We ran DFT (PBE) on tetragonal TiPbO₃ and found that its unit cell volume (Z = 1) is 70.27 Å³.
When CoRhAl6 (space group P-6m2) is calculated with DFT (PBEsol), the unit cell volume is 116.7 Å³ and the number of atoms in the cell is 8.
We ran DFT (r2SCAN) on Al₆Na₈Si₆O₂₅ (space group R3) and found that its unit cell volume (hexagonal axes) is 2068 Å³ and its number of atoms in the cell is 135.
When Ni14GeAs (space group P4/mmm) is calculated with DFT (r2SCAN), the unit cell volume (16 atoms) is 173.8 Å³.